With a learned potential, harmonic, on a structure that the potential relaxed and DFT didn't, we obtain for ZnO$_3$H$_4$ [#159] a zero-point vibrational energy (ZPVE) from a machine-learning interatomic potential of 193.4 meV/atom and a vibrational entropy at 298 K from a machine-learning potential of 117.6 J/(mol K).